DFT results

DFT-r2SCAN run on CoRh2Sb (space group I4/mmm, #139) finished: V/N = 14.7 Å³/atom
r2SCAN+rVV10 run on K2NpTe4Th (space group P2/m, #10) finished: minimum thorium–tellurium bond distance d_min = 3.16 Å, minimum neptunium–tellurium bond distance d_min = 3.18 Å, minimum potassium–tellurium bond distance d_min = 3.46 Å